Zr2Ir3Pt3 (Pmmm) | DFT (r2SCAN) | DOS at the Fermi level: 0.53 per eV per atom
tetragonal YIr$_2$Ge$_2$ (I4/mmm) | DFT (r2SCAN) | per-atom electron population of the occupied Y(4d) states: 2.1 | centre of gravity of the occupied Y 4d states with respect to the Fermi energy: -3.12 eV | per-atom electron population of the occupied Ir(5d) states: 8.1 | centre of gravity of the occupied Ir 5d states with respect to the Fermi energy: -3.53 eV | per-atom electron population of the occupied Ge(4s) states: 1.3 | centre of gravity of the occupied Ge 4s states with respect to the Fermi energy: -10.27 eV
triclinic Y$_2$SiO$_4$(CO$_3$) (P$\bar{1}$) | DFT (r2SCAN) | frequency of the highest phonon mode: 1547 cm^-1 | maximum ω$_{LO}$(Γ): 1547 cm^-1 | ⟨ω$_{ph}$⟩: 502 cm^-1 | θ$_D$ (from mean phonon frequency): 963 K | widest gap in the phonon density of states: 290 cm^-1 | zero-point energy: 93.3 meV/atom
hexagonal hafnium(IV) sulfide (HfS$_2$) (P6$_3$/mmc) | hybrid DFT (HSE06) | calculated E$_g$ (monolayer): 2.12 eV
manganese hexacyanoosmate(II) (#162) | DFT (r2SCAN) | calculated band gap: 2.9 eV
tetragonal Cs$_2$TlHCl$_6$ (I4mm) | r²SCAN+rVV10 | EFG tensor eigenvalue V$_{zz}$ for H: 2.39 ×10²¹ V/m² | asymmetry parameter η of the H EFG tensor: 0.00 | magnitude of the H quadrupole coupling constant: 0.165 MHz | frequency of the uppermost H NQR line: 0.124 MHz
trigonal SnB$_2$O$_3$F$_2$ (P31m), at 300 K | r²SCAN+rVV10 | lattice thermal conductivity κ$_L$: 11 W/m·K | isotope-pure lattice thermal conductivity (LTC): 11 W/m·K | κ$_{ph}$ with boundary scattering for 100 nm grains: 6.3 W/m·K | lattice component of thermal diffusivity: 4.4 mm²/s | volumetric heat capacity at constant volume: 2.45 MJ/(m³ K) | anharmonic phonon linewidth as a percentage of phonon frequency (weighted by heat capacity): 1.1
Sc2FeRh (P4/mmm) | DFT (r2SCAN) | mean atoms-in-molecules (AIM) charge on Sc: 1.46 e | mean atoms-in-molecules (AIM) charge on Fe: -1.24 e | mean atoms-in-molecules (AIM) charge on Rh: -1.68 e
orthorhombic RbKS (Pnma) | DFT-PBEsol | electron effective mass m*: 0.30 m_0
monoclinic HfP$_2$Se$_7$ (C2/c) | r²SCAN+rVV10 | V/N: 28 Å³/atom
Bi2Ge3O9 (P63/m), Cd substituting for Bi, 1 in 4 | DD-r²SCANH | calculated largest energy gap near the Fermi level: 3.689 eV | calculated HOMO-LUMO energy gap ΔE$_{HL}$: 0.835 eV | net magnetic moment of the simulation cell (spin only): 1 Bohr magnetons | largest on-site spin moment: 0.188 Bohr magnetons
hexagonal AgCuGa$_2$O$_4$ (P$\bar{6}$m2) | GW (G0W0 from r²SCAN) | quasiparticle weight at the valence band maximum: 0.69 | quasiparticle weight at the conduction band minimum: 0.78
SrPt2In7 (I4/mmm) | DFT (r2SCAN) | reflectivity (450 nm): 67 % | reflectivity (550 nm): 65 % | reflectivity (633 nm): 64 % | reflectivity (650 nm): 64 %
orthorhombic WMo$_2$ (Fmmm) | DFT (r2SCAN) | L*: 81 | CIE 1976 a* coordinate: 1 | b* value: 0.00 | C*$_{ab}$: 1
monoclinic ScHfSe$_3$ (C2/m) | DFT (r2SCAN) | mean atoms-in-molecules (AIM) basin volume for Sc: 10.9 Å^3 | mean atoms-in-molecules (AIM) basin volume for Hf: 13.7 Å^3 | mean atoms-in-molecules (AIM) basin volume for Se: 30.7 Å^3
cubic Co$_{10}$GeB$_3$ (Fm$\bar{3}$m), dilute limit of Zn doping | DFT (r2SCAN) | ΔH$_{sol}$(Zn on Ge site): 0.28 eV | Ge-site substitutional solution enthalpy of Zn at solute saturation: 0.39 eV | misfit volume of substitutional zinc on the germanium sublattice: 1.7 Å^3
orthorhombic BaTeS$_3$ (Pnma), (001) face, S-terminated, with Ba beneath, from the bulk band edges | hybrid DFT (HSE06) | conduction band minimum below the vacuum level: 2.5 eV
orthorhombic Ba$_2$MgInZn$_2$Ga$_4$ (C222), -1.5% biaxial strain in the (001) plane, other dimensions held | DFT (r2SCAN) (remark: doubtful) | DOS within ~0.2 eV of E$_F$: 0.398 states/eV per atom
Na2CeUCl8 (P2/m) | r²SCAN+U | net spin moment: 0.3 Bohr magnetons per atom
Hf2Fe2Al (Cmmm) | DFT (r2SCAN) | formation energy: -0.2 eV atom⁻¹
cubic V$_6$AlP (Pm$\bar{3}$) | r²SCAN with spin–orbit coupling | μ₀M_spin: 0.14 T
2H-barium nickel trioxide (P6$_3$/mmc) | r²SCAN+U with spin–orbit coupling | undoped electrical conductivity over relaxation time at 900 K: 0.00012 ×10¹⁸ per Ω m s
orthorhombic Li$_5$CrF$_8$ (Cmmm) | r²SCAN+U | electron effective mass m*: 11.00 m_0
orthorhombic HgP$_2$ (Pna2$_1$) | DFT-PBEsol | V/N: 23 Å³/atom